Calculated properties

- amorphous Si72La23Al5 oxynitride with 31% N: a learned potential specific mass 3.684 g/cm³, number density n 73.967 atoms/nm³, average coordination number of the cations 4.730
- cubic LaTi2Al20 (Fd-3m): r2SCAN0 E_form -0.3 eV/atom
- paraelectric BaAl2O4 (0001) on cubic InSb (111)A: r2SCAN+rVV10 ideal work of separation 0.916 J m⁻², closest atomic contact across the interface 2.18 Å, potential step due to the interface dipole -2.22 eV
- monoclinic Rb2SnF2Cl4 (C2/m): PET-MAD-S 1.6 (machine-learned potential) min. optical phonon freq. at Γ (imag. as negative) -42.37 cm-1
- trigonal TlMgSbBr6 (P312), under 0.5 GPa: HSE lattice parameter a 7.080 Å, c 7.215 Å, volumetric mass density 4.399 g/cm³, mean nearest-neighbour distance 2.762 Å, minimum first-shell distance around Sb 2.800 Å, longest Sb bond length in the first coordination shell 2.800 Å
- Y3Si5 on Si(001), with segregated Pd: r²SCAN specific interface energy γi 0.55 J m⁻²
- orthorhombic CaRuO3 (Cmcm): r²SCAN elastic constant C11 378 GPa, elastic constant C12 108 GPa, elastic constant C13 74.0 GPa, elastic constant C22 231 GPa, elastic constant C23 129 GPa, elastic constant C33 377 GPa
- monoclinic Ca2ScZrO6 (P2_1/c): r²SCAN electronic density of states at the Fermi level N(EF) 0.69 per eV per atom
- rhombohedral SrAu2In (R-3m): r²SCAN interband imaginary permittivity ε″ at 0.5 eV 37, interband imaginary permittivity ε″ at 0.75 eV 26, interband imaginary permittivity ε″ at 1 eV 11, interband imaginary permittivity ε″ at 1.25 eV 8.6, interband imaginary permittivity ε″ at 1.5 eV 9.6, interband imaginary permittivity ε″ at 2 eV 6.1
- tetragonal IrMn (P4/mmm), shear strain of +2.4% between the [110] and [001] directions: HSE density of states within about 0.4 eV of the Fermi energy 0.676 states/eV per atom, spin polarisation near the Fermi level -23.22 %
- tetragonal Ti2Rh (I4/mmm), neutral Rh vacancy, Rh-rich conditions: r²SCAN ΔEf 2.9 eV
- BiB3O6 (Pca21): r²SCAN highest longitudinal-optic (LO) polar mode frequency 1331 cm-1